DFT results

Task: estimate the MACE-MPA-0 (machine-learned potential) result for Li3As in Pm-3m.
Answer: unit cell volume (4 atoms) 62.29 Å³ and volume per atom 15.57 Å³

Task: estimate the r2SCAN+U+rVV10 result for NiO(OH) in Pmn21.
Answer: unit cell volume 58.56 Å³, number of atoms in the cell 8 and volume per atom 7.320 Å³

Task: estimate the r2SCAN result for SrMg2Ag in Cmcm.
Answer: unit cell volume (Z = 4) 433.0 Å³ and volume per atom 27.06 Å³

Q: What does r2SCAN give for CsBC7 in Pmmm?
A: The unit cell volume is 266.4 Å³ and the number of formula units Z is 2.

Task: estimate the r2SCAN result for SrYLuF8 in C2.
Answer: unit cell volume 285.4 Å³ and number of atoms in the cell 22

Q: What does CHGNet 0.3.0 (machine-learned potential) give for Nb6AsP5 in C2?
A: The unit cell volume is 394.3 Å³ and the number of formula units Z is 2.

Task: estimate the r2SCAN result for CaF2 in Fm-3m.
Answer: cell volume (Z = 4) 162.0 Å³

Q: What does PET-OMAD-S (machine-learned potential) give for In2GeSiO7 in Cm?
A: The unit cell volume (22 atoms) is 274.5 Å³.

Q: What does r2SCAN give for W2NiIr9 in P4/mmm?
A: The unit-cell volume is 170.3 Å³ and the number of formula units Z is 1.

Q: What does PET-OMat-S (machine-learned potential) give for Al4AsSb3 in Pmm2?
A: The unit cell volume is 227.4 Å³ and the number of formula units Z is 1.

Task: estimate the PBEsol result for Pd3NiSi4 in Pm.
Answer: unit cell volume (8 atoms) 111.1 Å³ and volume per atom 13.89 Å³

Task: estimate the Stillinger-Weber (force field) result for Zn3HgTe4 in P-43m.
Answer: unit cell volume 236.9 Å³, number of formula units Z 1 and volume per atom 29.61 Å³